Simulation summary

[r²SCAN] Sn8AgSr4 (Pmm2): plasma frequency ωp = 4.71 eV, rms band velocity at the Fermi level = 7.38 ×10⁵ m/s, product of resistivity and mean free path = 17.9 ×10⁻¹⁶ Ω m², lowest plasma frequency ωp = 1.84 eV, ωp,max = 5.83 eV, ρλ along the most favorable axis = 12.3 ×10⁻¹⁶ Ω m²
[HSE06 on a learned potential's paths] Ruddlesden–Popper Sr3Ti2O7 (I4/mmm), Sr migration by the vacancy mechanism, charge: 2, path: the easiest: barrier height for migration = 1.69 eV
[LDA] WC-type ZrS (P-6m2), +2% biaxial strain in the (10-10) plane, other dimensions held (remark: without LO-TO splitting): maximum zone-center phonon frequency (no LO-TO splitting) = 320 1/cm
[r2SCAN+rVV10] ThP2O6F2 (P-3m1): average QTAIM atomic volume of Th = 18.6 Å^3, average QTAIM atomic volume of P = 2.8 Å^3, average QTAIM atomic volume of O = 16.8 Å^3, average QTAIM atomic volume of F = 14.5 Å^3
[GGA-PBEsol] PbSiP2 (P3m1), on the lattice of PbSiAs2: near-Fermi-level density of states (DOS, window half-width ≈ 0.2 eV) = 0.585 states/eV per atom, ⟨vF⟩ = 4.572 10⁵ m/s
[r²SCAN] Pd3Sr2 (Cmce): average net Bader charge per Sr atom = 1.33 e, average net Bader charge per Pd atom = -0.89 e
[r²SCAN] Bi6GaO12 (R-3): bulk modulus of elasticity = 103 GPa
[CHGNet 0.3.0 (machine-learned potential)] Mn6C2O (P42/mnm): lowest q = 0 optical phonon frequency ν_opt (minus sign if imaginary) = -87.27 1/cm
[r2SCAN+U] (010)-oriented Ti8BaO16 surface (P-1), terminated by 2 O over 2 Ti, from the bulk band edges: surface EA = 5.04 eV
[r2SCAN shifted to the HSE06 gap] IrAgNaF6 (P-31c): calculated E_onset − Eg = 0.09 eV, photon energy at which the direct absorption coefficient reaches 10 μm⁻¹ = 1.89 eV, direct contribution to the absorption coefficient at 589 nm = 12 per μm, maximum theoretical PV efficiency for a 0.5-micrometer-thick absorber (direct absorption only) = 22.5 %
[r²SCAN] Sc2Se (C2/m): average QTAIM atomic volume of Sc = 17.1 Å^3, average QTAIM atomic volume of Se = 28.2 Å^3
[r²SCAN] Cu4RaSe3 (Cmcm): shear elastic modulus = 13 GPa, tensile modulus = 35 GPa
[the bands' velocities (r2SCAN, with PBEsol's spin-orbit correction)] L12 Ir3Sc: r2SCAN plasma energy including any spin-orbit correction = 5.55 eV
[r2SCAN+rVV10] ZrS2 (R-3m): Pugh's ratio B/G = 1.87, vl = 4.11 km s⁻¹, shear wave velocity = 2.30 km s⁻¹, mean sound velocity vm = 2.56 km s⁻¹, T_Debye = 266 K, theoretical minimum κL = 0.59 W/m-K
[r2SCAN with HSE06 band edges] alpha-spodumene (AlLiSi2O6), silicon on the aluminum site: (+1/-1) defect level above the top of the valence band = 6.17 eV, (+1/-1) defect level below the bottom of the conduction band = 1.37 eV
[r2SCAN+U] CoNd2BaO5 (Immm) (remark: 4f levels left out): E_hull = 0.0 meV per atom, density ρ = 6.94 g cm⁻³, net magnetic moment excluding 4f moments = 0.00 μB per formula unit
[PET-MAD-S 1.6 (machine-learned potential)] Al4RuSc5 (P4/mmm): bulk modulus B0 = 84 GPa
[r2SCAN+U] NiO2 (Pa-3): maximum local magnetic moment = 1.66 μ_B, saturation magnetization = 0.00 T, ferromagnetic stabilization energy relative to the lowest competing magnetic order = -16 meV per magnetic atom
[GGA-PBEsol] SbAlAs2 (P3m1): lowest q = 0 optical phonon frequency ν_opt (minus sign if imaginary) = 27.14 1/cm
[HSE] CaSb2 (P21/m) (remark: doubtful: it relaxed to a cell whose proportions differ from the given one's by over 8%): atomic volume = 29.3 Å^3/atom
[GGA-PBEsol] TiCu3Te4 (P-43m), wavelength: 633, thickness: 10: plasma energy (minimum over polarisation directions) = 2.46 eV, ωp,mid/ωp,max (principal values) = 1, 633 nm reflectivity = 46 %, localized surface plasmon resonance quality factor −ε1/ε2 at 633 nm = 0.00, CIE 1976 lightness (L*) = 71, redness (a*) = 2
[r2SCAN+rVV10] orthorhombic gadolinium aluminate (100) with an orthorhombic scandium aluminate (001) overlayer: work of separation = 3.87 J/m^2, shortest distance across the interface = 1.85 Å, dipole-induced potential shift at the interface = 0.403 eV
[HSE] AlCuRh2 (P4mm): near-Fermi-level density of states (DOS, window half-width ≈ 0.2 eV) = 0.495 states/eV per atom, ⟨vF⟩ = 4.985 10⁵ m/s
[HISS] SnPt5Mg (P4/mmm): near-Fermi-level density of states (DOS, window half-width ≈ 0.2 eV) = 0.449 states/eV per atom